Computed values

copper(I) oxide (P4₂/mnm) | WC | near-Fermi-level density of states (DOS, window half-width ≈ 0.2 eV): 0.138 states/eV per atom
Sc₄Au₂AgGa(11-20) (R-3m), 11.9 Å slab | r2SCAN | near-Fermi-level density of states (DOS, window half-width ≈ 0.2 eV): 0.751 states/eV per atom
Y₄Pt₃Ga (Pmm2), (001) in-plane biaxial strain of +1% | LDA | near-Fermi-level density of states (DOS, window half-width ≈ 0.2 eV): 0.672 states/eV per atom
Pb₄S₂SeTe (I-42m), same cell size and shape as Hg₄S₂SeTe | LDA | near-Fermi-level density of states (DOS, window half-width ≈ 0.2 eV): 0.276 states/eV per atom
Ca₂Cr₂O₅ (P4/mmm) | PBEsol (remark: not the ground state) | near-Fermi-level density of states (DOS, window half-width ≈ 0.2 eV): 0.599 states/eV per atom | spin polarization near EF: 85.91 % | GH: 55.15 GPa | Hill Young's modulus EH: 145.8 GPa | c11: 248.8 GPa | c12: 189.6 GPa
VRh₈ (I4/mmm), P = 9 GPa | HSE06 (remark: doubtful: the average over energy may be far from the value at the Fermi level itself, and can even change the other way) | near-Fermi-level density of states (DOS, window half-width ≈ 0.2 eV): 0.656 states/eV per atom
FeMnNi₃ (Cmcm) | LDA | near-Fermi-level density of states (DOS, window half-width ≈ 0.2 eV): 0.875 states/eV per atom | spin polarization near EF: -58.48 % | largest local magnetic moment (spin contribution): 3.347 μB
WZnAl₂ (I-4m2) | optPBE-vdW | near-Fermi-level density of states (DOS, window half-width ≈ 0.2 eV): 0.147 states/eV per atom
V₂ReAl (P4₂/mmc) | MS1 | near-Fermi-level density of states (DOS, window half-width ≈ 0.2 eV): 0.486 states/eV per atom
Ba₄PtAg₂(1 1 0) (C2/m), 9.0 Å slab | r²SCAN+D3(BJ)-ATM | near-Fermi-level density of states (DOS, window half-width ≈ 0.2 eV): 0.734 states/eV per atom
Rb₂Sc₂Bi₂S (I4/mmm) | rVV10 | near-Fermi-level density of states (DOS, window half-width ≈ 0.2 eV): 0.242 states/eV per atom
HfZr₂S₂Se₂Te₂ (Cm), (001) in-plane biaxial strain of +2.4% | LDA | near-Fermi-level density of states (DOS, window half-width ≈ 0.2 eV): 0.137 states/eV per atom